DFT results

With r2SCAN, we obtain for SrBe2PAs (I4mm) a volume of the conventional unit cell (Z = 2) of 177.1 Å³.
Calculations on Ba4MgIn (No. 123) with r2SCAN yield a volume of the conventional unit cell (6 atoms) of 295.3 Å³.
With r2SCAN, we obtain for Na6H5F (No. 12) a volume of the conventional unit cell (24 atoms) of 322.1 Å³.
Calculations on Pb2ZrTiO6 (No. 123) with PBE yield a volume of the conventional unit cell of 135.7 Å³, a number of atoms in the cell of 10 and a volume per atom of 13.57 Å³.
With LDA, we obtain for La2ScAlO6 (No. 12) a volume of the conventional unit cell of 232.4 Å³, a number of atoms in the cell of 20 and a volume per atom of 11.62 Å³.
Calculations on MnSnVF6 (No. 163) with r²SCAN+U yield a volume of the conventional unit cell of 267.5 Å³, a number of formula units Z of 2 and a volume per atom of 14.86 Å³.
Calculations on SnGeSi8 (No. 44) with PET-MAD-S 1.6 (machine-learned potential) yield a volume of the conventional unit cell of 433.7 Å³ and a number of formula units Z of 2.
Calculations on CaInAlF6 (No. 149) with vdW-DF-C09 yield a volume of the conventional unit cell (Z = 1) of 148.8 Å³ and a volume per atom of 16.53 Å³.
With r²SCAN+rVV10, we obtain for C3H9IN6O (P-1) a volume of the conventional unit cell of 417.2 Å³ and a number of formula units Z of 2.
With PET-MAD-S 1.6+D3(BJ) (machine-learned potential), we obtain for YAt3 (Cmcm) a volume of the conventional unit cell of 623.4 Å³, a number of formula units Z of 4 and a volume per atom of 38.96 Å³.
Calculations on Ba2OsInO6 (No. 225) with HSE06 (remark: not the ground state) yield a volume of the conventional unit cell of 554.2 Å³ and a number of atoms in the cell of 40.
Calculations on AlInSi2Te6 (No. 149) with PBEsol+D3 yield a volume of the conventional unit cell (10 atoms) of 290.5 Å³.
Calculations on MoSe4Br (No. 2) with r²SCAN+rVV10 yield a volume of the conventional unit cell (Z = 2) of 304.4 Å³ and a volume per atom of 25.37 Å³.
Calculations on Ga3AlSb4 (No. 8) with MACE-MPA-0 (machine-learned potential) yield a volume of the conventional unit cell of 484.9 Å³ and a number of formula units Z of 2.
With r2SCAN, we obtain for NbCoNi6 (No. 12) a volume of the conventional unit cell (Z = 2) of 181.9 Å³.
With PBEsol, we obtain for Pt7Pb (No. 225) a volume of the conventional unit cell (32 atoms) of 508.9 Å³.
Calculations on Ta2Cu (No. 139) with HSE12s yield a volume of the conventional unit cell (6 atoms) of 96.94 Å³.
Calculations on AgSc2PTe2 (No. 160) with r²SCAN+rVV10 yield a volume of the conventional unit cell (hexagonal axes, 18 atoms) of 444.1 Å³ and a volume per atom of 24.67 Å³.
Calculations on Cd3ZnTeSe3 (No. 160) with Stillinger-Weber (force field) yield a volume of the conventional unit cell (hexagonal axes, 24 atoms) of 668.9 Å³ and a volume per atom of 27.87 Å³.
Calculations on Sn3Ge3S4Te2 (No. 8) with PET-OMAD-S (machine-learned potential) yield a volume of the conventional unit cell of 579.0 Å³ and a number of atoms in the cell of 24.
With PBE, we obtain for NbTaV2O8 (No. 47) a volume of the conventional unit cell of 134.9 Å³, a number of formula units Z of 1 and a volume per atom of 11.24 Å³.
With r2SCAN, we obtain for Ti5Zn2Al (I4/mmm) a volume of the conventional unit cell of 256.8 Å³, a number of formula units Z of 2 and a volume per atom of 16.05 Å³.
Calculations on Sr2InSbN4 (C2/m) with PET-OMat-S (machine-learned potential) yield a volume of the conventional unit cell (16 atoms) of 237.7 Å³.
Calculations on Au6CdAs (Pmm2) with r2SCAN yield a volume of the conventional unit cell (Z = 1) of 144.4 Å³ and a volume per atom of 18.05 Å³.